compound & symmetry & case & method & remark & result \\
\hline
orthorhombic Y$_{2}$EuS$_{4}$ & Pnma & - & DFT (r2SCAN) & - & magnetisation μ$_{0M}$ 0.48 T; spin polarization of the density of states at the Fermi level 86 % \\
TlNbO3 & R-3 & - & r2SCAN+rVV10 & - & nearest-neighbour Nb–O distance 1.91 Å; nearest-neighbour Tl–O distance 2.58 Å \\
tetragonal Rh$_{6}$MnMo & P4/mmm & - & DFT (r2SCAN) & - & size of the Mn NMR quadrupolar coupling C$_{Q}$ 1.51 MHz; highest Mn NQR frequency 0.453 MHz \\
tetragonal Ni$_{6}$SiAs & P4/mmm & - & DFT (r2SCAN) & - & Ni 3d orbital occupancy per atom 8.9; centroid of the occupied Ni 3d PDOS (E$_{F}$ = 0) -2.28 eV; Si 3p orbital occupancy per atom 3.0; centroid of the occupied Si 3p PDOS (E$_{F}$ = 0) -5.33 eV; As 4s orbital occupancy per atom 1.7; centroid of the occupied As 4s PDOS (E$_{F}$ = 0) -12.88 eV \\
LaCuO3 & Pm-3m & - & GW (G0W0 from HSE06) & - & QP weight at the VBM 0.74; spectral weight of the quasiparticle peak at the CBM 0.70 \\
rhombohedral ScBiSe$_{3}$ & R3m & electrons as charge carriers & r2SCAN + spin-orbit coupling & The undoped crystal's own electrons and holes change the coefficient by 10 μV/K or more up to 10¹⁸ per cm³ at 600 K and up to 10¹⁹ at 900 K, and the second set's often at heavier doping and lower temperature too. Those values hang on the gap, and on giving electrons and holes the same relaxation time. r2SCAN usually makes a gap too narrow. HSE06 gives these bands a gap of 0.65 eV & absolute Seebeck coefficient S(T = 600 K) at doping level N = 1e+18 cm⁻³ -450 uV/K; absolute Seebeck coefficient S(T = 600 K) at doping level N = 1e+19 cm⁻³ -304 uV/K; absolute Seebeck coefficient S(T = 600 K) at doping level N = 1e+20 cm⁻³ -142 uV/K; absolute Seebeck coefficient S(T = 600 K) at doping level N = 1e+21 cm⁻³ -31 uV/K \\
A15 Cr$_{3}$Si & - & biaxially strained by +3% in the (001) plane & DFT (r2SCAN) & - & density of states N(E) averaged over approximately E$_{F}$ ± 0.2 eV 0.681 states/eV per atom; average in-plane stress (σ$_{xx}$ + σ$_{yy}$)/2 (tensile > 0) 15.18 GPa \\
monoclinic V$_{4}$EuCa$_{3}$O$_{12}$ & Pm & - & r2SCAN+U & - & average QTAIM charge of Ca 1.61 e; average QTAIM charge of Eu 1.91 e; average QTAIM charge of V 2.17 e; average QTAIM charge of O -1.29 e \\
tetragonal Bi$_{2}$DyO$_{4}$I & P4/mmm & Bi$_{Dy}$ & r2SCAN with HSE06 band edges & further charges may be stable & ZPL (e⁻ capture at q = +1) 2.01 eV; ⟨ħω⟩ (e⁻ capture, initial q = +1) 64 meV \\
rhombohedral Hf$_{4}$C$_{3}$P & R$\bar{3}$m & - & DFT (r2SCAN) & - & calculated SOC-corrected band gap 0.00 eV \\
monoclinic ZnCu$_{2}$Si$_{2}$ & C2/m & in the Ag$_{2}$ZnSi$_{2}$ lattice & DFT (LDA) & - & density of states N(E) averaged over approximately E$_{F}$ ± 0.2 eV 0.423 states/eV per atom \\
tetragonal CuBa$_{2}$SeO$_{6}$ & I4/mmm & - & hybrid DFT (HSE06) & - & calculated smallest direct gap 2.11 eV; crystal density 6.70 g/cm^3; ΔE vs. competing phases 152 meV per atom \\
BaFeZnGa2 & P4/mmm & - & DFT (r2SCAN) & - & atomic volume 21.6 Å³ per atom \\
cubic LuLiFr$_{2}$I$_{6}$ & Fm$\bar{3}$m & - & r2SCAN+rVV10 & - & EFG tensor eigenvalue V$_{zz}$ for Fr 0.00 ×10²¹ V/m²; EFG tensor eigenvalue V$_{zz}$ for Li 0.00 ×10²¹ V/m²; EFG tensor eigenvalue V$_{zz}$ for Lu 0.00 ×10²¹ V/m²; EFG tensor eigenvalue V$_{zz}$ for I 19.5 ×10²¹ V/m²; I-site field-gradient asymmetry parameter 0.00; size of the I NMR quadrupolar coupling C$_{Q}$ 324 MHz \\
cubic MoWNb$_{2}$ & F$\bar{4}$3m & - & DFT (r2SCAN) & - & Fermi-level density of states g(E$_{F}$) in the presence of SOC 0.58 per eV per atom \\
tetragonal Ga$_{2}$NbTi & P4/mmm & - & DFT (r2SCAN) & - & atomic volume 15.8 Å³ per atom \\